Calculated properties

compound  space group  system  theory  result
Y3Pd2Cu  P4/mmm, #123  -  HSE06  density of states within about 0.2 eV of the Fermi level 0.553 states/eV per atom
MoRu4Co3  Cmm2, #35  -  PBEsol  density of states within about 0.2 eV of the Fermi level 1.140 states/eV per atom; spin polarisation near the Fermi level 4.32 %; largest spin moment on one atom 0.588 μB
Ta4CoSi  I422, #97  +1.6% axial strain in the [110] direction  r²SCAN  density of states within about 0.2 eV of the Fermi level 0.870 states/eV per atom; energy relative to the unstrained cell 3.918 meV/atom; uniaxial stress, positive in tension 4.865 GPa
PdCuAl2  P4/mmm, #123  -  HSE06  density of states within about 0.2 eV of the Fermi level 0.167 states/eV per atom; mean Fermi velocity 13.14 10⁵ m/s
germanium monoselenide  Pmma, #51  at the lattice parameters of GeS  r2SCAN+D3(BJ)  density of states within about 0.2 eV of the Fermi level 0.073 states/eV per atom
Zr4AgAl3  I4/mmm  -  LDA  density of states within about 0.2 eV of the Fermi level 0.739 states/eV per atom
SrSnS2F  P4/nmm, #129  -  PBEsol  density of states within about 0.2 eV of the Fermi level 0.202 states/eV per atom
Ti4Nb3Pt2(0001)  P-3m1, #164  8.4 Å thick film  AM05  density of states within about 0.2 eV of the Fermi level 1.827 states/eV per atom
Pd2AuIn2  P3m1  -  SG4  density of states within about 0.2 eV of the Fermi level 0.393 states/eV per atom
Nb3In  Pm-3n, #223  P = 12 GPa  PBEsol  density of states within about 0.2 eV of the Fermi level 1.429 states/eV per atom
trinickel silicide  I4/mmm, #139  -  LDA  density of states within about 0.2 eV of the Fermi level 0.615 states/eV per atom; mean Fermi velocity 3.759 10⁵ m/s
YNi4Ge  Cmmm  -  HSE06  density of states within about 0.2 eV of the Fermi level 0.425 states/eV per atom; shear modulus (Hill average) 67.31 GPa; Young's modulus (Hill average) 176.2 GPa; Poisson's ratio (Hill average) 0.309; longitudinal speed of sound in a polycrystal 5.530 km/s; transverse speed of sound in a polycrystal 2.906 km/s